Al₃Co₂Ti₃ (space group P6̄2m), neutral Ti antisite on the Co site, 24 atoms per supercell; HISS; electronic density of states near the Fermi level (within about 0.4 eV) 0.462 states/eV per atom
Cr₆N₂AsP (space group I4̄2m); r²SCAN; electronic density of states near the Fermi level (within about 0.4 eV) 0.715 states/eV per atom; spin polarization ratio near the Fermi energy -2.94 %; maximum spin magnetic moment on a single atom 2.224 Bohr magnetons
Ag₂PdY₃ (space group P3̄m1), Cd substituting for Pd, 1-in-6 replacement; HSE06; electronic density of states near the Fermi level (within about 0.4 eV) 0.555 states/eV per atom
In2AsP (space group P4/mmm); HSE06; electronic density of states near the Fermi level (within about 0.4 eV) 0.418 states/eV per atom